crystal; space group; method; result
Zn18Ga3Al20As19S20; Cm; r2SCANh; "cell volume V 3421 Å³; number of formula units Z 2; volume per atom 21.38 Å³"
Pd5Be4P; Cmmm, No. 65; r2SCAN; "unit cell volume 492.8 Å³; number of atoms in the cell 40"
Sn2(BO3)I; P321, No. 150; r2SCAN+rVV10; "cell volume 145.6 Å³; number of formula units Z 1"
Zr2PtPdGa2; P-6m2; OFR2; "unit cell volume 100.4 Å³; number of atoms in the cell 6"
Zr3Cu; Pm-3m, No. 221; r2SCAN; "unit cell volume 79.62 Å³; number of formula units Z 1"
BaTa2O6; C2/m, No. 12; LDA; unit-cell volume (Z = 2) 272.0 Å³
Sr2GeO4; P21/m; PBEsol; volume of the conventional unit cell (14 atoms) 218.4 Å³
Mg2TiAl; P4/mmm; SG4; "conventional cell volume 72.62 Å³; number of atoms in the cell 4"
Ga2Al4O9; P-3c1, No. 165; r2SCAN+rVV10; "unit-cell volume 264.9 Å³; number of atoms in the cell 30; volume per atom 8.830 Å³"
MnSn2; I4/mcm, No. 140; MACE-MPA-0 (machine-learned potential); conventional cell volume (Z = 4) 242.6 Å³
CaRhGe2; Cmcm, No. 63; r2SCAN; "cell volume 301.4 Å³; number of atoms in the cell 16"
half-Heusler YPdBi; F-43m, No. 216; PBE; unit cell volume (12 atoms) 304.1 Å³
β-In2Se3; R-3m; PBE; "conventional cell volume (hexagonal axes) 424.5 Å³; number of atoms in the cell 15"
K3NaF4; Pm-3m; PBEsol; "cell volume V 139.9 Å³; number of formula units Z 1; volume per atom 17.49 Å³"
InAlPo2; I4/mcm; HSE06; unit cell volume (16 atoms) 523.5 Å³
Ag3Mn4ZrO12; Im-3; r2SCAN+U; cell volume (40 atoms) 412.4 Å³